DFT results

When KCu3Te2 (C2/m) is calculated with r2SCAN, the number of 5p electrons per tellurium atom in filled states is 4.9 and the occupied Te 5p band center relative to the valence band maximum is -3.54 eV.

We ran r2SCAN on PbMgTeO6 (P-31c) and found that its number of 5p electrons per tellurium atom in filled states is 1.2, its occupied Te 5p band center relative to the valence band maximum is -5.04 eV, its number of 2p electrons per oxygen atom in filled states is 5.0 and its occupied O 2p band center relative to the valence band maximum is -2.22 eV.

We ran r2SCAN on CaIn6Ga (P4/mmm) and found that its number of 5s electrons per indium atom in filled states is 1.3, its normalized first moment of the occupied In 5s projected density of states about EF is -4.73 eV, its number of 5p electrons per indium atom in filled states is 1.9, its normalized first moment of the occupied In 5p projected density of states about EF is -3.19 eV, its number of 4s electrons per gallium atom in filled states is 1.4 and its normalized first moment of the occupied Ga 4s projected density of states about EF is -4.96 eV.

We ran r2SCAN on AgGe2BO6 (C2/c) and found that its number of 2p electrons per boron atom in filled states is 1.0, its occupied B 2p band center relative to the valence band maximum is -6.44 eV, its number of 2p electrons per oxygen atom in filled states is 5.0 and its occupied O 2p band center relative to the valence band maximum is -3.97 eV.

We ran r2SCAN on CaHf4Pd5 (P4/mmm) and found that its number of 5d electrons per hafnium atom in filled states is 2.9, its normalized first moment of the occupied Hf 5d projected density of states about EF is -2.81 eV, its number of 4d electrons per palladium atom in filled states is 9.2 and its normalized first moment of the occupied Pd 4d projected density of states about EF is -3.92 eV.

When ZrPdZn2 (P2_1/m) is calculated with r2SCAN, the number of 4d electrons per zirconium atom in filled states is 3.3, the normalized first moment of the occupied Zr 4d projected density of states about EF is -1.99 eV, the number of 4d electrons per palladium atom in filled states is 9.4, the normalized first moment of the occupied Pd 4d projected density of states about EF is -3.64 eV, the number of 3d electrons per zinc atom in filled states is 9.9 and the normalized first moment of the occupied Zn 3d projected density of states about EF is -7.34 eV.

We ran r2SCAN+rVV10 on KGaZrBr6 (P-31c) and found that its number of 4p electrons per bromine atom in filled states is 5.4 and its occupied Br 4p band center relative to the valence band maximum is -2.32 eV.

When La3RhGa3Ge2 (P-62m) is calculated with r2SCAN, the number of 4p electrons per germanium atom in filled states is 2.7 and the normalized first moment of the occupied Ge 4p projected density of states about EF is -2.17 eV.

We ran r2SCAN on Sc3ZrRu (C2/m) and found that its number of 3d electrons per scandium atom in filled states is 1.8, its normalized first moment of the occupied Sc 3d projected density of states about EF is -1.33 eV, its number of 4d electrons per zirconium atom in filled states is 3.2, its normalized first moment of the occupied Zr 4d projected density of states about EF is -1.52 eV, its number of 4d electrons per ruthenium atom in filled states is 7.5 and its normalized first moment of the occupied Ru 4d projected density of states about EF is -2.50 eV.

We ran r2SCAN on Sc3RhIn3Sn2 (P-62m) and found that its number of 3d electrons per scandium atom in filled states is 1.8, its normalized first moment of the occupied Sc 3d projected density of states about EF is -1.97 eV, its number of 4d electrons per rhodium atom in filled states is 8.4, its normalized first moment of the occupied Rh 4d projected density of states about EF is -2.83 eV, its number of 5s electrons per indium atom in filled states is 1.1 and its normalized first moment of the occupied In 5s projected density of states about EF is -6.60 eV.

When LaAg2Sn2 (P4/nmm) is calculated with r2SCAN, the number of 5d electrons per lanthanum atom in filled states is 2.1, the normalized first moment of the occupied La 5d projected density of states about EF is -2.05 eV, the number of 4f electrons per lanthanum atom in filled states is 0.2, the normalized first moment of the occupied La 4f projected density of states about EF is -1.32 eV, the number of 4d electrons per silver atom in filled states is 9.8 and the normalized first moment of the occupied Ag 4d projected density of states about EF is -5.26 eV.

We ran r2SCAN on Sr5Zn (P4/mmm) and found that its number of 3d electrons per zinc atom in filled states is 10 and its normalized first moment of the occupied Zn 3d projected density of states about EF is -7.11 eV.

When La6RhCl11 (C2/m) is calculated with r2SCAN+rVV10, the number of 3p electrons per chlorine atom in filled states is 5.4 and the occupied Cl 3p band center relative to the valence band maximum is -5.61 eV.

We ran r2SCAN+rVV10 on Rb2PbMgBr6 (P2_1/c) and found that its number of 4p electrons per rubidium atom in filled states is 6.0, its occupied Rb 4p band center relative to the valence band maximum is -9.23 eV, its number of 6s electrons per lead atom in filled states is 2.0, its occupied Pb 6s band center relative to the valence band maximum is -6.22 eV, its number of 6p electrons per lead atom in filled states is 1.4 and its number of 4p electrons per bromine atom in filled states is 5.6.

When AgB2PO6 (C2/c) is calculated with r2SCAN+rVV10, the number of 4d electrons per silver atom in filled states is 9.9, the occupied Ag 4d band center relative to the valence band maximum is -1.85 eV, the number of 2p electrons per boron atom in filled states is 1.1, the occupied B 2p band center relative to the valence band maximum is -7.26 eV, the number of 3p electrons per phosphorus atom in filled states is 1.2 and the occupied P 3p band center relative to the valence band maximum is -6.56 eV.

We ran r2SCAN+rVV10 on trifluoroiodomethane (Cmce) and found that its number of 2p electrons per carbon atom in filled states is 1.4, its occupied C 2p band center relative to the valence band maximum is -8.32 eV, its number of 5p electrons per iodine atom in filled states is 4.9, its occupied I 5p band center relative to the valence band maximum is -1.11 eV, its number of 2p electrons per fluorine atom in filled states is 5.2 and its occupied F 2p band center relative to the valence band maximum is -6.01 eV.

When CsLiSnS2 (C2/m) is calculated with r2SCAN+rVV10, the number of 5p electrons per cesium atom in filled states is 6.0, the occupied Cs 5p band center relative to the valence band maximum is -8.59 eV, the number of 5s electrons per tin atom in filled states is 1.6, the occupied Sn 5s band center relative to the valence band maximum is -5.72 eV, the number of 5p electrons per tin atom in filled states is 2.0 and the number of 3p electrons per sulfur atom in filled states is 5.0.

We ran r2SCAN on Mg2AlSi2 (P-1) and found that its number of 3p electrons per aluminum atom in filled states is 2.3, its normalized first moment of the occupied Al 3p projected density of states about EF is -5.01 eV, its number of 3p electrons per silicon atom in filled states is 3.6 and its normalized first moment of the occupied Si 3p projected density of states about EF is -3.69 eV.

When La6NbO12 (R-3) is calculated with r2SCAN, the number of 5d electrons per lanthanum atom in filled states is 1.1, the normalized first moment of the occupied La 5d projected density of states about EF is -1.93 eV, the number of 4f electrons per lanthanum atom in filled states is 0.2, the normalized first moment of the occupied La 4f projected density of states about EF is -0.99 eV, the number of 4d electrons per niobium atom in filled states is 2.5 and the normalized first moment of the occupied Nb 4d projected density of states about EF is -3.06 eV.

We ran r2SCAN on V2MoZn (P4/mmm) and found that its number of 3d electrons per vanadium atom in filled states is 4.0, its normalized first moment of the occupied V 3d projected density of states about EF is -1.74 eV, its number of 4d electrons per molybdenum atom in filled states is 5.5, its normalized first moment of the occupied Mo 4d projected density of states about EF is -2.46 eV, its number of 3d electrons per zinc atom in filled states is 9.9 and its normalized first moment of the occupied Zn 3d projected density of states about EF is -7.23 eV.

We ran r2SCAN on paraelectric cesium dihydrogen phosphate and found that its number of 5p electrons per cesium atom in filled states is 6.0, its occupied Cs 5p band center relative to the valence band maximum is -5.77 eV, its number of 1s electrons per hydrogen atom in filled states is 0.4, its occupied H 1s band center relative to the valence band maximum is -7.78 eV, its number of 3p electrons per phosphorus atom in filled states is 1.1 and its occupied P 3p band center relative to the valence band maximum is -5.05 eV.

We ran r2SCAN+rVV10 on C3H20Cl2N2O5Pt (P-1) and found that its number of 2p electrons per nitrogen atom in filled states is 3.8, its occupied N 2p band center relative to the valence band maximum is -5.87 eV, its number of 1s electrons per hydrogen atom in filled states is 0.5, its occupied H 1s band center relative to the valence band maximum is -5.84 eV, its number of 5d electrons per platinum atom in filled states is 7.9 and its occupied Pt 5d band center relative to the valence band maximum is -3.36 eV.

When C5H8N6O (P-1) is calculated with r2SCAN+rVV10, the number of 2p electrons per carbon atom in filled states is 2.2, the occupied C 2p band center relative to the valence band maximum is -6.14 eV, the number of 1s electrons per hydrogen atom in filled states is 0.5, the occupied H 1s band center relative to the valence band maximum is -7.80 eV, the number of 2p electrons per oxygen atom in filled states is 5.0 and the occupied O 2p band center relative to the valence band maximum is -4.72 eV.

When Ba3In2F12 (P4/mbm) is calculated with r2SCAN, the number of 5p electrons per barium atom in filled states is 5.9, the occupied Ba 5p band center relative to the valence band maximum is -8.48 eV, the number of 5s electrons per indium atom in filled states is 0.4, the occupied In 5s band center relative to the valence band maximum is -4.20 eV, the number of 5p electrons per indium atom in filled states is 0.5 and the occupied In 5p band center relative to the valence band maximum is -2.70 eV.

When Y4InTe2 (Cmcm) is calculated with r2SCAN+rVV10, the number of 4d electrons per yttrium atom in filled states is 2.1, the normalized first moment of the occupied Y 4d projected density of states about EF is -2.21 eV, the number of 5s electrons per indium atom in filled states is 1.3, the normalized first moment of the occupied In 5s projected density of states about EF is -5.55 eV, the number of 5p electrons per indium atom in filled states is 2.7 and the normalized first moment of the occupied In 5p projected density of states about EF is -1.48 eV.

When La7ReCl12 (R-3) is calculated with r2SCAN+rVV10, the number of 5d electrons per lanthanum atom in filled states is 1.7, the occupied La 5d band center relative to the valence band maximum is -3.43 eV, the number of 4f electrons per lanthanum atom in filled states is 0.2, the occupied La 4f band center relative to the valence band maximum is -2.84 eV, the number of 5d electrons per rhenium atom in filled states is 5.9 and the occupied Re 5d band center relative to the valence band maximum is -1.72 eV.

When Hf2Pd3CuAl2 (P3m1) is calculated with r2SCAN, the number of 5d electrons per hafnium atom in filled states is 2.9, the normalized first moment of the occupied Hf 5d projected density of states about EF is -2.67 eV, the number of 4d electrons per palladium atom in filled states is 9.2, the normalized first moment of the occupied Pd 4d projected density of states about EF is -4.10 eV, the number of 3d electrons per copper atom in filled states is 9.6 and the normalized first moment of the occupied Cu 3d projected density of states about EF is -3.61 eV.

When ZrV5Mo6 (Immm) is calculated with r2SCAN, the number of 4d electrons per zirconium atom in filled states is 3.3, the normalized first moment of the occupied Zr 4d projected density of states about EF is -2.01 eV, the number of 3d electrons per vanadium atom in filled states is 3.8, the normalized first moment of the occupied V 3d projected density of states about EF is -1.55 eV, the number of 4d electrons per molybdenum atom in filled states is 5.4 and the normalized first moment of the occupied Mo 4d projected density of states about EF is -2.02 eV.

We ran r2SCAN on CsIrZnH6 (P312) and found that its number of 1s electrons per hydrogen atom in filled states is 1.3 and its occupied H 1s band center relative to the valence band maximum is -3.15 eV.

We ran r2SCAN on Mg30ZnSnO32 (P4/mmm) and found that its number of 2p electrons per oxygen atom in filled states is 5.5 and its occupied O 2p band center relative to the valence band maximum is -5.12 eV.

When Mg6Ni16Si7 (Fm-3m) is calculated with r2SCAN, the number of 3d electrons per nickel atom in filled states is 9.0, the normalized first moment of the occupied Ni 3d projected density of states about EF is -2.19 eV, the number of 3p electrons per silicon atom in filled states is 3.4 and the normalized first moment of the occupied Si 3p projected density of states about EF is -4.50 eV.

We ran r2SCAN+rVV10 on Sr6Bi3As (P2_1/c) and found that its number of 6s electrons per bismuth atom in filled states is 1.8, its occupied Bi 6s band center relative to the valence band maximum is -9.52 eV, its number of 6p electrons per bismuth atom in filled states is 4.9, its occupied Bi 6p band center relative to the valence band maximum is -0.91 eV, its number of 4s electrons per arsenic atom in filled states is 1.8 and its occupied As 4s band center relative to the valence band maximum is -9.32 eV.